First-principles data

DFT-r2SCAN run on tetragonal In3Pd12Y in P4/mmm, #123 finished: avg. Bader vol. (Y) = 13.1 Å³, avg. Bader vol. (Pd) = 17.0 Å³, avg. Bader vol. (In) = 14.7 Å³
DFT-r2SCAN run on tetragonal Zn2AuNi in P4/mmm, #123 finished: avg. Bader vol. (Ni) = 12.5 Å³, avg. Bader vol. (Au) = 19.1 Å³, avg. Bader vol. (Zn) = 11.3 Å³
DFT-r2SCAN run on tetragonal IrRu2ZrB in P4/mmm, #123 finished: avg. Bader vol. (Zr) = 12.4 Å³, avg. Bader vol. (Ru) = 16.2 Å³, avg. Bader vol. (Ir) = 18.7 Å³, avg. Bader vol. (B) = 6.0 Å³
r2SCAN+rVV10 run on 2H-vanadium diselenide finished: avg. Bader vol. (V) = 9.9 Å³, avg. Bader vol. (Se) = 25.8 Å³
r2SCAN+rVV10 run on monoclinic C8H4MnO4 in P2/c, #13 finished: avg. Bader vol. (Mn) = 10.0 Å³, avg. Bader vol. (H) = 6.6 Å³, avg. Bader vol. (C) = 9.3 Å³, avg. Bader vol. (O) = 14.3 Å³
r2SCAN+rVV10 run on orthorhombic NiK2Se2 in Immm, #71 finished: avg. Bader vol. (K) = 21.0 Å³, avg. Bader vol. (Ni) = 16.5 Å³, avg. Bader vol. (Se) = 33.4 Å³
DFT-r2SCAN run on rhombohedral Rh8Mg3La in R3m, #160 finished: avg. Bader vol. (Mg) = 6.2 Å³, avg. Bader vol. (La) = 19.4 Å³, avg. Bader vol. (Rh) = 20.4 Å³
DFT-r2SCAN run on tetragonal GaRu5Zr2Si2 in P4/mbm, #127 finished: avg. Bader vol. (Zr) = 13.1 Å³, avg. Bader vol. (Ru) = 18.4 Å³, avg. Bader vol. (Ga) = 12.8 Å³, avg. Bader vol. (Si) = 9.6 Å³
DFT-r2SCAN run on ScCoNiIn in F-43m finished: avg. Bader vol. (Sc) = 10.3 Å³, avg. Bader vol. (Co) = 15.8 Å³, avg. Bader vol. (Ni) = 16.4 Å³, avg. Bader vol. (In) = 18.5 Å³
r2SCAN+rVV10 run on orthorhombic C6H7BrN2O2 in Fdd2, #43 finished: avg. Bader vol. (C) = 10.6 Å³, avg. Bader vol. (H) = 4.4 Å³, avg. Bader vol. (O) = 15.7 Å³, avg. Bader vol. (N) = 9.8 Å³, avg. Bader vol. (Br) = 40.6 Å³
DFT-r2SCAN run on Y4SiSe3 in Pm-3m finished: avg. Bader vol. (Y) = 16.1 Å³, avg. Bader vol. (Si) = 35.1 Å³, avg. Bader vol. (Se) = 31.5 Å³
DFT-r2SCAN run on Sc3AlB4 in Pmmm finished: avg. Bader vol. (Sc) = 10.1 Å³, avg. Bader vol. (Al) = 19.1 Å³, avg. Bader vol. (B) = 12.0 Å³
DFT-r2SCAN run on orthorhombic PdYGe3 in Cmmm, #65 finished: avg. Bader vol. (Y) = 16.3 Å³, avg. Bader vol. (Pd) = 20.3 Å³, avg. Bader vol. (Ge) = 20.4 Å³
r2SCAN+rVV10 run on rhombohedral PbTl3K3Br8 in R-3m, #166 finished: avg. Bader vol. (K) = 21.9 Å³, avg. Bader vol. (Tl) = 33.5 Å³, avg. Bader vol. (Pb) = 25.4 Å³, avg. Bader vol. (Br) = 42.6 Å³
DFT-r2SCAN run on cubic GaRuVTa in F-43m, #216 finished: avg. Bader vol. (Ta) = 15.0 Å³, avg. Bader vol. (V) = 11.2 Å³, avg. Bader vol. (Ru) = 19.4 Å³, avg. Bader vol. (Ga) = 14.0 Å³
DFT-r2SCAN run on orthorhombic CuLa3O in Pnma, #62 finished: avg. Bader vol. (La) = 26.7 Å³, avg. Bader vol. (Cu) = 28.5 Å³, avg. Bader vol. (O) = 13.5 Å³
DFT-r2SCAN run on tetragonal Ru2MgSrGe2 in P4mm, #99 finished: avg. Bader vol. (Sr) = 19.7 Å³, avg. Bader vol. (Mg) = 9.3 Å³, avg. Bader vol. (Ru) = 20.7 Å³, avg. Bader vol. (Ge) = 25.9 Å³
r2SCAN+rVV10 run on KTlBe2Cl6 in C2/c finished: avg. Bader vol. (K) = 21.2 Å³, avg. Bader vol. (Tl) = 31.5 Å³, avg. Bader vol. (Be) = 2.0 Å³, avg. Bader vol. (Cl) = 34.8 Å³
DFT-r2SCAN run on rhombohedral ZrIn2CaO6 in R3, #146 finished: avg. Bader vol. (Ca) = 11.7 Å³, avg. Bader vol. (In) = 12.2 Å³, avg. Bader vol. (Zr) = 10.4 Å³, avg. Bader vol. (O) = 14.2 Å³
DFT-r2SCAN run on tetragonal ZnRh2LaSi in P4/nmm, #129 finished: avg. Bader vol. (La) = 20.3 Å³, avg. Bader vol. (Rh) = 20.6 Å³, avg. Bader vol. (Zn) = 14.9 Å³, avg. Bader vol. (Si) = 13.1 Å³
r2SCAN+rVV10 run on triclinic C14H20Cl2N4O4 in P-1, #2 finished: avg. Bader vol. (C) = 9.1 Å³, avg. Bader vol. (H) = 5.8 Å³, avg. Bader vol. (O) = 16.8 Å³, avg. Bader vol. (N) = 12.6 Å³, avg. Bader vol. (Cl) = 27.9 Å³
DFT-r2SCAN run on tetragonal Sn3Au4CaBa2 in P-4m2, #115 finished: avg. Bader vol. (Ba) = 28.0 Å³, avg. Bader vol. (Ca) = 14.7 Å³, avg. Bader vol. (Au) = 30.3 Å³, avg. Bader vol. (Sn) = 26.4 Å³
DFT-r2SCAN run on orthorhombic RhRu3 in Pmmn, #59 finished: avg. Bader vol. (Ru) = 13.5 Å³, avg. Bader vol. (Rh) = 13.7 Å³
DFT-r2SCAN run on orthorhombic Ga2AuY in Cmcm, #63 finished: avg. Bader vol. (Y) = 15.6 Å³, avg. Bader vol. (Au) = 25.0 Å³, avg. Bader vol. (Ga) = 17.8 Å³
DFT-r2SCAN run on Ta3Nb3Pd2 in C2/m finished: avg. Bader vol. (Ta) = 17.1 Å³, avg. Bader vol. (Nb) = 15.9 Å³, avg. Bader vol. (Pd) = 19.5 Å³
r2SCAN+rVV10 run on monoclinic Ba3Rb2Br8 in C2/m, #12 finished: avg. Bader vol. (Rb) = 29.7 Å³, avg. Bader vol. (Ba) = 28.6 Å³, avg. Bader vol. (Br) = 46.5 Å³
DFT-r2SCAN run on Fe3Ni2Ir4 in C2/m finished: avg. Bader vol. (Fe) = 9.8 Å³, avg. Bader vol. (Ni) = 11.2 Å³, avg. Bader vol. (Ir) = 16.0 Å³
DFT-r2SCAN run on monoclinic Mg5AgO6 in C2/m, #12 finished: avg. Bader vol. (Ag) = 13.8 Å³, avg. Bader vol. (Mg) = 4.6 Å³, avg. Bader vol. (O) = 13.8 Å³
DFT-r2SCAN run on orthorhombic SrLiAs in Pnma, #62 finished: avg. Bader vol. (Li) = 3.9 Å³, avg. Bader vol. (Sr) = 20.3 Å³, avg. Bader vol. (As) = 45.4 Å³
DFT-r2SCAN run on trigonal CrYbPoO6 in P-31c, #163 finished: avg. Bader vol. (Yb) = 12.8 Å³, avg. Bader vol. (Cr) = 7.1 Å³, avg. Bader vol. (Po) = 12.6 Å³, avg. Bader vol. (O) = 13.5 Å³
r2SCAN+rVV10 run on monoclinic Ir2Y6Te3Se in C2/m, #12 finished: avg. Bader vol. (Y) = 16.1 Å³, avg. Bader vol. (Ir) = 34.9 Å³, avg. Bader vol. (Te) = 40.4 Å³, avg. Bader vol. (Se) = 32.6 Å³
DFT-r2SCAN run on BaAl2P2 in P21/m finished: avg. Bader vol. (Ba) = 27.2 Å³, avg. Bader vol. (Al) = 11.1 Å³, avg. Bader vol. (P) = 34.7 Å³